Within r2SCAN+rVV10, Bi6WO12 (R-3, #148) is found to have a calculated smallest same-k valence-to-conduction gap with SOC of 2.46 eV. Within r2SCAN+rVV10, BaPb4Cl10 (R-3m, #166) is found to have a calculated smallest same-k valence-to-conduction gap with SOC of 3.12 eV.